Calculated properties

Compound  Symmetry  Case  Functional  Remark  Result
Cd4ZnSTe4  R3m  -0.5% biaxial strain in the (11-20) plane  PET-MAD-S 1.6 (machine-learned potential)  -  lowest zone-center optical phonon frequency (negative if imaginary) 19.04 cm⁻¹
wurtzite AlN  P6_3mc  B_Al-O_N complex  hybrid DFT (HSE06)  -  net spin moment at charge +1 0 Bohr magnetons; net spin moment at charge 0 1 Bohr magnetons; net spin moment at charge -1 0 Bohr magnetons
C4H10Cl2FeN2  C2/c  -  r2SCAN+rVV10  -  spin splitting between the valence band edges 1.23 eV; onset of opposite-spin states above the bottom of the conduction band 1.94 eV
Ti3Ag  Pm-3n  -  hybrid DFT (HSE06)  -  lowest zone-center optical phonon frequency (negative if imaginary) 128.3 cm⁻¹
B5N3As2  Imm2  -  DFT (PBEsol)  -  atomic volume 8.6 Å3/atom
AgZrF5  Immm  -  hybrid DFT (HSE06)  -  theoretical minimum direct band gap 5.32 eV; theoretical electronic band gap E_g with SOC included 4.90 eV
RbYPuBr6  P-31c  -  r2SCAN+U  -  energy above hull (E_hull) 0.0 meV per atom; density 4.09 g cm⁻³
Ca4YO(BO3)3  Cm  at a temperature of 300 K  DFT (r2SCAN)  -  lattice contribution to the thermal conductivity along b within one grain of size 100 nm 1.4 W m⁻¹ K⁻¹
Cs4Ge(P2Se6)2  Pca2_1  -  DFT (PBE)  it relaxed far from the starting structure  theoretical minimum direct band gap 1.49 eV
LiMnScF6  P-31c  -  r2SCAN+U shifted to the HSE06 gap  -  long-wavelength index of refraction 1.49; ε_inf 2.23; refractive index at a wavelength of 589 nm 1.50; long-wavelength birefringence 0.018; optical birefringence at 589 nm 0.019; Abbe number 75
Fe3Pt  P4/mmm  -  DFT (r2SCAN)  -  density 11.52 g cm⁻³; E_compound − E_competing phases 33 meV per atom; E_coh 5.09 eV/atom; density of states at the Fermi level 0.55 per eV per atom
Cu2AlGaS4  I-4  -  r2SCAN+D4  -  direction-averaged optical dielectric constant 6.651; n_avg (long-wavelength limit, mean over directions) 2.579
Sr6PtAu2  Pnnm  -  DFT (r2SCAN)  -  product of resistivity and electron mean free path along the least favourable axis 110 ×10⁻¹⁶ Ω m²
Ta2Al4C5  R-3m  -  PBEsol+DMFT at 600 K with a fixed double counting  -  relative DMFT spectral weight of the magnetic ions at the poorer gap edge (taken as 0 for no gap or a gap set by a wide band) 0.00 %
BaScSb  P4/nmm  -  r2SCAN+rVV10  -  abs. cross section per particle volume (small sphere in water, 400–700 nm) 10 μm²/μm³; abs. cross section per particle volume (small sphere in water, 700–1350 nm) 9.3 μm²/μm³
RbErBeF6  P2_1/m  -  hybrid DFT (HSE06)  4f levels left out  theoretical minimum direct band gap 9.98 eV